DFT results

r2SCAN predicts that Mg2Ag4Ga5 (Immm, No. 71) has a principal component of the electric field gradient at the magnesium site of 1.19 ×10²¹ V/m², an EFG asymmetry (Mg) of 0.09, an abs(C_Q) for Mg of 5.72 MHz, a highest nuclear quadrupole resonance frequency of magnesium of 1.71 MHz, a principal component of the electric field gradient at the silver site of 2.61 ×10²¹ V/m² and an EFG asymmetry (Ag) of 0.76.
r2SCAN gives Zr4TiRh5 (P4/mmm, No. 123) a principal component of the electric field gradient at the titanium site of 0.51 ×10²¹ V/m², an EFG asymmetry (Ti) of 0.00, an abs(C_Q) for Ti of 3.04 MHz and a highest nuclear quadrupole resonance frequency of titanium of 0.650 MHz.
r2SCAN predicts that Ti2Mn2Ir2GaSi (P-4m2, No. 115) has a principal component of the electric field gradient at the manganese site of 6.91 ×10²¹ V/m², an EFG asymmetry (Mn) of 0.38, an abs(C_Q) for Mn of 55.1 MHz, a highest nuclear quadrupole resonance frequency of manganese of 16.1 MHz, a principal component of the electric field gradient at the gallium site of -0.93 ×10²¹ V/m² and an EFG asymmetry (Ga) of 0.24.
r2SCAN+rVV10 predicts that K(NH3)2S (C2/c, No. 15) has a principal component of the electric field gradient at the potassium site of -1.71 ×10²¹ V/m², an EFG asymmetry (K) of 0.79, an abs(C_Q) for K of 2.50 MHz, a highest nuclear quadrupole resonance frequency of potassium of 1.37 MHz, a principal component of the electric field gradient at the nitrogen site of -7.32 ×10²¹ V/m² and an EFG asymmetry (N) of 0.13.
r2SCAN+rVV10 gives C13H12N2O (P-1) a principal component of the electric field gradient at the oxygen site of -15.8 ×10²¹ V/m², an EFG asymmetry (O) of 0.14, an abs(C_Q) for O of 9.77 MHz and a highest nuclear quadrupole resonance frequency of oxygen of 2.92 MHz.
r2SCAN gives La2Ce2H9 (I4/mmm, No. 139) a principal component of the electric field gradient at the lanthanum site of 3.14 ×10²¹ V/m², an EFG asymmetry (La) of 0.01, an abs(C_Q) for La of 15.7 MHz and a highest nuclear quadrupole resonance frequency of lanthanum of 3.36 MHz.
r2SCAN predicts that La2UO6 (Immm) has a principal component of the electric field gradient at the lanthanum site of -3.34 ×10²¹ V/m², an EFG asymmetry (La) of 0.79, an abs(C_Q) for La of 16.6 MHz, a highest nuclear quadrupole resonance frequency of lanthanum of 3.32 MHz, a principal component of the electric field gradient at the uranium site of -17.0 ×10²¹ V/m² and an EFG asymmetry (U) of 0.72.
r2SCAN gives ZrFe4P2 (P4_2/mnm, No. 136) a principal component of the electric field gradient at the phosphorus site of -0.44 ×10²¹ V/m² and an EFG asymmetry (P) of 0.46.
r2SCAN+rVV10 gives Ba2IBrF2 (P4mm, No. 99) a principal component of the electric field gradient at the iodine site of -0.041 ×10²¹ V/m², an EFG asymmetry (I) of 0.00, an abs(C_Q) for I of 0.688 MHz, a highest nuclear quadrupole resonance frequency of iodine of 0.206 MHz, a principal component of the electric field gradient at the bromine site of -2.77 ×10²¹ V/m² and an EFG asymmetry (Br) of 0.00.
r2SCAN gives Ca2IrCu3 (R-3m) a principal component of the electric field gradient at the calcium site of 1.55 ×10²¹ V/m², an EFG asymmetry (Ca) of 0.00, an abs(C_Q) for Ca of 1.53 MHz, a highest nuclear quadrupole resonance frequency of calcium of 0.329 MHz, a principal component of the electric field gradient at the copper site of -7.04 ×10²¹ V/m² and an EFG asymmetry (Cu) of 0.27.
r2SCAN gives Sr3Rh2Sn7 (Cmmm, No. 65) a principal component of the electric field gradient at the rhodium site of -2.21 ×10²¹ V/m² and an EFG asymmetry (Rh) of 0.64.
r2SCAN predicts that Nb5GaAs2 (I4/mcm, No. 140) has a principal component of the electric field gradient at the gallium site of 4.75 ×10²¹ V/m², an EFG asymmetry (Ga) of 0.00, an abs(C_Q) for Ga of 19.7 MHz, a highest nuclear quadrupole resonance frequency of gallium of 9.83 MHz, a principal component of the electric field gradient at the arsenic site of 10.6 ×10²¹ V/m² and an EFG asymmetry (As) of 0.44.
r2SCAN predicts that Ca3Mg2Ag3 (P6_3/mcm, No. 193) has a principal component of the electric field gradient at the calcium site of -0.91 ×10²¹ V/m², an EFG asymmetry (Ca) of 0.40, an abs(C_Q) for Ca of 0.901 MHz, a highest nuclear quadrupole resonance frequency of calcium of 0.190 MHz, a principal component of the electric field gradient at the magnesium site of -0.29 ×10²¹ V/m² and an EFG asymmetry (Mg) of 0.00.
r2SCAN predicts that brenkite (Ca2(CO3)F2) has a principal component of the electric field gradient at the calcium site of -2.36 ×10²¹ V/m², an EFG asymmetry (Ca) of 0.43, an abs(C_Q) for Ca of 2.33 MHz, a highest nuclear quadrupole resonance frequency of calcium of 0.490 MHz, a principal component of the electric field gradient at the carbon site of 3.16 ×10²¹ V/m² and an EFG asymmetry (C) of 0.02.
r2SCAN+rVV10 predicts that C6H12N5NaO5 (P-1, No. 2) has a principal component of the electric field gradient at the sodium site of -0.43 ×10²¹ V/m², an EFG asymmetry (Na) of 0.34, an abs(C_Q) for Na of 1.09 MHz and a highest nuclear quadrupole resonance frequency of sodium of 0.557 MHz.
r2SCAN gives MgIr2Ge (Cmcm) a principal component of the electric field gradient at the magnesium site of -1.23 ×10²¹ V/m², an EFG asymmetry (Mg) of 0.52, an abs(C_Q) for Mg of 5.94 MHz, a highest nuclear quadrupole resonance frequency of magnesium of 1.70 MHz, a principal component of the electric field gradient at the germanium site of 8.44 ×10²¹ V/m² and an EFG asymmetry (Ge) of 0.71.